First-principles data

Rb3TcN3 in P21/c by HSE06 hybrid DFT → calculated minimum vertical gap between the valence and conduction bands 2.30 eV, calculated band gap in the presence of spin-orbit coupling 2.24 eV
CaIr2SiAs in P4/nmm, tetragonal by r2SCAN meta-GGA → color coordinate L* 78, CIELAB a* -1, b* 8, CIELAB chroma C* 9